Simulation summary

| formula | space group | functional | energy above the convex hull [meV/atom] | E_coh [eV/atom] | DOS at EF [per eV per atom] | unrenormalized Sommerfeld coefficient γ0 [mJ/(mol K²)] | volumetric mass density [g cm⁻³] | E_form (SOC) [eV/atom] |
|---|---|---|---|---|---|---|---|---|
| Ti2VTe4 | C2/m, #12 | r2SCAN+rVV10 | 0.0 | 4.36 | 0.21 | 3.43 | 6.36 | -0.810 |